Calculated properties

- O12 Sc6 W1 [R3̄], Sc_W + W_Sc antisite pair, charge: 0: r²SCAN energy to exchange two nearby atoms 1.70 eV
- lanthanum copper oxyselenide [P4/nmm], Cu_La + La_Cu antisite pair, charge: 0: r²SCAN energy to exchange two nearby atoms 6.31 eV
- In1 Si1 Te3 [P3̄1m], In_Si + Si_In antisite pair, charge: 0: r2SCAN+rVV10 energy to exchange two nearby atoms 1.92 eV
- Al3 In1 Sb4 [P4̄3m], Al_In + In_Al antisite pair, charge: 0: r2SCAN+rVV10 energy to exchange two nearby atoms -0.04 eV
- wurtzite zinc sulphide, S_Zn + Zn_S antisite pair, charge: 0: r²SCAN (remark: ends as another defect, in which an exchanged atom lies far from the site that it was given) energy to exchange two nearby atoms 7.28 eV
- silver thiophosphate [Pmn2₁], P_S + S_P antisite pair, charge: 0: r²SCAN energy to exchange two nearby atoms 3.73 eV
- B2 ruthenium monosilicide, Ru_Si + Si_Ru antisite pair, charge: 0: r²SCAN energy to exchange two nearby atoms 3.76 eV
- Ge1 Zr2 [P6̄2m], Ge_Zr + Zr_Ge antisite pair, charge: 0: r²SCAN energy to exchange two nearby atoms 3.89 eV
- magnesium metasilicate [Pbca], Mg_Si + Si_Mg antisite pair, charge: 0: r²SCAN energy to exchange two nearby atoms 3.25 eV
- Mg7 Ru1 Y3 [P6₃/mmc], Mg_Y + Y_Mg antisite pair, charge: 0: r²SCAN energy to exchange two nearby atoms 0.78 eV
- Ba1 Ge2 Rh2 [I4/mmm], Ge_Rh + Rh_Ge antisite pair, charge: 0: r²SCAN energy to exchange two nearby atoms 4.42 eV
- Nd4 Pm1 Se8 Tm3 [R3̄m], Pm_Tm + Tm_Pm antisite pair, charge: 0: r2SCAN+rVV10 energy to exchange two nearby atoms -0.05 eV
- Ba1 Lu2 O4 [Pnma], Ba_Lu + Lu_Ba antisite pair, charge: 0: r²SCAN energy to exchange two nearby atoms 2.59 eV
- PtAs2 [Pa-3], As and Pt on each other's sites, charge: 0: r²SCAN energy to exchange two nearby atoms 4.40 eV
- L10 MnIr [P4/mmm], Ir and Mn on each other's sites, charge: 0: r²SCAN energy to exchange two nearby atoms 1.31 eV
- ZrNi4In [F-43m], In and Zr on each other's sites, charge: 0: r²SCAN energy to exchange two nearby atoms 1.10 eV
- NbAs [P-6m2], As and Nb on each other's sites, charge: 0: r²SCAN energy to exchange two nearby atoms 6.13 eV
- Sb4Se3S3 [Pmc21], S and Se on each other's sites, charge: 0: r2SCAN+rVV10 energy to exchange two nearby atoms -0.01 eV
- L21 Ru₂TiSn, Sn_Ti + Ti_Sn antisite pair, charge: 0: r²SCAN energy to exchange two nearby atoms 1.32 eV